First-principles data

- AlCrO6Y2 (P21/c), (010) surface, 2 O termination above Y: r2SCAN+U E − E_VBM of occupied surface states 0.30 eV, onset of empty surface states below the bulk CB edge 1.10 eV, isotropic surface stress f (tensile positive) 1.0 N/m
- B6As (R-3m), (10-11) surface, ending in As over B: r²SCAN E − E_VBM of occupied surface states 0.83 eV, onset of empty surface states below the bulk CB edge 0.63 eV, isotropic surface stress f (tensile positive) 3.4 N/m
- Cs2O6S2 (P63mc), (11-20) surface, O termination above CsSO: r²SCAN E − E_VBM of occupied surface states 0.28 eV, isotropic surface stress f (tensile positive) 0.0 N/m
- C16H12CoN6S2 (C2/c), (201) surface, H termination above S (out of C2HNS), H (out of C2HNS), C (out of CH), C2H, H (out of CHN), half a plane of H2N2, CN (out of CHN), C, H (out of CH), C, H, C2NS (out of C2HNS), Co, C2HN (out of C2HNS) and C: r2SCAN+rVV10 E − E_VBM of occupied surface states 0.32 eV, isotropic surface stress f (tensile positive) 0.1 N/m
- B6O12SZn4 (I-43m), (100) surface, half a plane of B termination above 2 Zn: r²SCAN E − E_VBM of occupied surface states 1.66 eV, isotropic surface stress f (tensile positive) -1.4 N/m
- BaO9Si3Ti (P-6c2), (0001) surface, half a plane of BaTi termination above 3 O: r²SCAN E − E_VBM of occupied surface states 0.64 eV, onset of empty surface states below the bulk CB edge 2.46 eV, isotropic surface stress f (tensile positive) -2.6 N/m
- MgTe (P42/mnm), (100) surface, ending in Mg over Te: r2SCAN+rVV10 E − E_VBM of occupied surface states 0.15 eV, isotropic surface stress f (tensile positive) 0.2 N/m
- BaC2 (C2/c), (111) surface, ending in C over Ba: r²SCAN E − E_VBM of occupied surface states 0.28 eV, isotropic surface stress f (tensile positive) 0.2 N/m
- H12K2N6Sn (R-3), (11-20) surface, H termination above H, H, N, H, H, 2 N and H: r²SCAN E − E_VBM of occupied surface states 0.21 eV, isotropic surface stress f (tensile positive) 0.1 N/m
- Y2SiO4(CO3) (P-1), (010) surface, ending in O (out of OC) over C (out of OC) and O: r²SCAN E − E_VBM of occupied surface states 0.87 eV, onset of empty surface states below the bulk CB edge 0.38 eV, isotropic surface stress f (tensile positive) 2.4 N/m
- pyrochlore Hf2O7Y2, (110) surface, half a plane of O termination above half a plane of YHf, half a plane of O and YHfO3: r²SCAN E − E_VBM of occupied surface states 0.12 eV, isotropic surface stress f (tensile positive) 3.8 N/m